Computed values

Task: estimate the DFT-LDA result for MgHg3S2Se2 (R3m) (+2% biaxial strain in the (0001) plane).
Answer: atomic volume 26.1 Å3/atom

Task: estimate the r2SCAN+rVV10 result for Al4Te2SeS (R3m).
Answer: atomic volume 27.1 Å3/atom

Q: What does r2SCAN+rVV10 give for Y3Bi2P (P-3m1)?
A: The atomic volume is 28.0 Å3/atom.

Q: What does r2SCAN meta-GGA give for NiRhGa2 (P4/mmm)?
A: The atomic volume is 12.9 Å3/atom.

Task: estimate the r2SCAN meta-GGA result for Y3CoAl (C2/m).
Answer: atomic volume 24.8 Å3/atom

Q: What does SevenNet-l3i5 (machine-learned potential) give for Cs3RbO8 (C2) (remark: doubtful: it relaxed to a cell whose proportions differ from the given one's by over 8%)?
A: The atomic volume is 23.7 Å3/atom.

Q: What does r2SCAN meta-GGA give for BaMg2MnH8 (P4_2/mmc)?
A: The atomic volume is 10.7 Å3/atom.

Task: estimate the PET-OMat-S (machine-learned potential) result for CaMg2VO4 (Cmmm) (remark: not the ground state).
Answer: atomic volume 11.1 Å3/atom